Simulation summary

[r2SCAN meta-GGA] AuCl2Tl in I4/mcm: unit cell volume = 454.2 Å³, number of formula units Z = 4
[r2SCAN meta-GGA] Al5P2As2Sb in R3m: unit cell volume (hexagonal axes) = 693.5 Å³, number of formula units Z = 3
[r2SCAN+rVV10] CIN2Y in P21/m: unit cell volume = 210.8 Å³, number of formula units Z = 2
[DFT (PBEsol)] CaGa6Li3Ru2 in R3m: unit cell volume (hexagonal axes) = 596.2 Å³, number of formula units Z = 3
[PET-OMAD-S (machine-learned potential)] Ga4NP3 in Cm: unit cell volume (Z = 2) = 283.9 Å³
[r2SCAN meta-GGA] As2Be2PSbSi2 in P1: unit cell volume = 314.5 Å³, number of formula units Z = 2, volume per atom = 19.66 Å³
[r2SCAN+rVV10] Cl6CsMgPd in C2: unit cell volume (18 atoms) = 540.4 Å³, volume per atom = 30.02 Å³
[HSE06 hybrid DFT] Zr3IrAu2Zn3 in P-62m: unit cell volume (9 atoms) = 158.8 Å³
[r2SCAN meta-GGA] K2Li2O4Pb in C2/m: unit cell volume = 242.6 Å³, number of formula units Z = 2
[rev-vdW-DF2] MoS4Ti in Cm: unit cell volume = 217.9 Å³, number of atoms in the cell = 12, volume per atom = 18.16 Å³
[DFT (PBEsol)] calcium magnesium oxide (CaMgO2) in P4/nmm: unit cell volume = 101.1 Å³, number of atoms in the cell = 8
[r2SCAN+rVV10] Rb2TiBr6 in Fm-3m: unit cell volume = 1122 Å³, number of atoms in the cell = 36
[PET-OMat-S (machine-learned potential)] AlAs3In2 in I-4m2: unit cell volume (Z = 2) = 329.1 Å³
[r2SCANh] BiTh2ON in Cccm: unit cell volume (20 atoms) = 433.8 Å³
[r2SCAN meta-GGA] PrHoAl4 in P6/mmm: unit cell volume = 131.2 Å³, number of formula units Z = 1
[PET-OMAD-S (machine-learned potential)] CHfN2Zr2 in I4mm: unit cell volume (Z = 2) = 143.4 Å³
[DFT-LDA] CdO3V in Cmmm: unit cell volume (Z = 4) = 313.2 Å³
[MS-PBEl] B4MoNbTa2 in Amm2: unit cell volume (Z = 2) = 176.0 Å³
[r2SCAN meta-GGA] B2 RhY: unit cell volume = 39.98 Å³, number of atoms in the cell = 2
[DFT (PBE)] A15 vanadium-gallium: unit cell volume = 109.6 Å³, number of atoms in the cell = 8
[r2SCAN meta-GGA] BO4V in P21: unit cell volume = 167.6 Å³, number of atoms in the cell = 12
[DFT (PBEsol)] lanthanum indate (LaInO3) in Pm-3m: unit cell volume = 70.13 Å³, number of atoms in the cell = 5
[Stillinger-Weber (force field)] Hg4SSe3 in P-4m2: unit cell volume = 218.8 Å³, number of formula units Z = 1
[r2SCAN meta-GGA] Co3La8Pt in P1: unit cell volume = 342.2 Å³, number of atoms in the cell = 12